Simulation summary

| Crystal | Space group | Method | Result |
|---|---|---|---|
| Hf4Se | No. 122 | MACE-MPA-0 (machine-learned potential) | conventional cell volume 424.8 Å³; number of atoms in the cell 20 |
| TlSbP2Se6 | No. 7 | r2SCAN+rVV10 | unit cell volume (Z = 2) 542.0 Å³ |
| CeYRh2P2 | No. 7 | HSE06 hybrid DFT | volume of the conventional unit cell (12 atoms) 221.2 Å³; volume per atom 18.43 Å³ |
| Eu2Pd4AsP3 | No. 38 | r2SCAN meta-GGA | cell volume V 353.5 Å³; number of formula units Z 2 |
| Cs2Au2I5Cl | No. 107 | DFT (PBEsol) | volume of the conventional unit cell 764.9 Å³; number of atoms in the cell 20 |
| Sr2ZnI6 | No. 7 | r2SCAN meta-GGA | cell volume V (72 atoms) 3236 Å³ |
| Sr2TeI2 | No. 166 | HSE06+D3 | volume of the conventional unit cell (hexagonal axes) 595.1 Å³; number of formula units Z 3 |
| Sr3Mg3In8 | No. 71 | r2SCAN meta-GGA | volume of the conventional unit cell (28 atoms) 767.8 Å³ |
| LaBiCu2O4 | P-3m1 | WC | unit cell volume (8 atoms) 141.5 Å³ |
| CuTi8Sn7F48 | No. 83 | r2SCAN meta-GGA | unit cell volume (128 atoms) 2269 Å³; volume per atom 17.73 Å³ |
| rock-salt LiBr | - | MACE-MPA-0 (machine-learned potential) | cell volume V (8 atoms) 168.8 Å³ |
| AgF2 | No. 64 | r2SCANh | unit cell volume (Z = 4) 165.8 Å³; volume per atom 13.82 Å³ |
| MgPb3Se2Te2 | No. 160 | PET-MAD-S 1.6 (machine-learned potential) | unit cell volume (hexagonal axes) 721.0 Å³; number of formula units Z 3; volume per atom 30.04 Å³ |
| BiAsTe | No. 62 | DFT (PBEsol) | unit-cell volume 340.5 Å³; number of atoms in the cell 12 |
| TlSbSe2 | P21/m | r2SCAN+rVV10 | unit-cell volume 448.2 Å³; number of formula units Z 4; volume per atom 28.01 Å³ |
| CaSnSiO5 | C2/c | AM05 | volume of the conventional unit cell 395.2 Å³; number of formula units Z 4 |
| Na6SbP | No. 141 | HSE06 hybrid DFT | unit-cell volume 751.7 Å³; number of formula units Z 4 |
| Li5TlO4 | No. 10 | SevenNet-l3i5 (machine-learned potential) | cell volume (10 atoms) 100.6 Å³ |
| Na6Tl(N3)7 | No. 148 | r2SCAN+rVV10 | cell volume V (hexagonal axes) 1234 Å³; number of atoms in the cell 84; volume per atom 14.69 Å³ |
| Cs2AuSn | No. 121 | r2SCAN meta-GGA | unit-cell volume (Z = 8) 1672 Å³ |
| HoRh3O6 | No. 12 | r2SCAN meta-GGA | unit cell volume (20 atoms) 245.8 Å³ |
| Lu3Ta2O9(OH) | No. 9 | r2SCANh | unit cell volume (64 atoms) 772.5 Å³; volume per atom 12.07 Å³ |
| cubic Laves phase CaAl2 | - | r2SCAN meta-GGA | volume of the conventional unit cell 507.6 Å³; number of atoms in the cell 24 |
| Zn4Te3O | No. 215 | SevenNet-l3i5 (machine-learned potential) | volume of the conventional unit cell 197.8 Å³; number of formula units Z 1; volume per atom 24.72 Å³ |
| Hf4SnGeSi2O16 | No. 115 | PET-OMat-S+D3(BJ) (machine-learned potential) | conventional cell volume (24 atoms) 279.2 Å³ |
| Ag2AuTe3 | No. 71 | r2SCAN meta-GGA | unit cell volume (12 atoms) 294.6 Å³; volume per atom 24.55 Å³ |
| CuAgGa2Se4 | No. 82 | PET-OMAD-S (machine-learned potential) | volume of the conventional unit cell (Z = 2) 365.9 Å³ |
| C25H32N2O7 | P1 | r2SCAN+rVV10 | unit cell volume 575.5 Å³; number of formula units Z 1 |
| KAgO | No. 139 | r2SCAN meta-GGA | cell volume V (24 atoms) 526.8 Å³ |
| Ba3SrZr2O8 | No. 38 | SevenNet-l3i5 (machine-learned potential) | unit cell volume 480.8 Å³; number of formula units Z 2 |
| Na2Zn4W4SiO16F6 | No. 12 | r2SCANh | conventional cell volume 757.0 Å³; number of formula units Z 2; volume per atom 11.47 Å³ |
| WMoPt2 | No. 65 | PET-OMAD-S (machine-learned potential) | cell volume V 119.6 Å³; number of atoms in the cell 8 |